DFT results

Ga1 In1 S2 Se1 (Cmc21, no. 36) | r2SCAN+rVV10 | density: 4.66 g/cm³ | energy above competing phases: -7 meV/atom | cohesive energy: 3.66 eV/atom
barium monoferrite (BaFe2S4) | r2SCAN | density: 3.90 g/cm³ | energy above competing phases: 9 meV/atom | cohesive energy: 4.47 eV/atom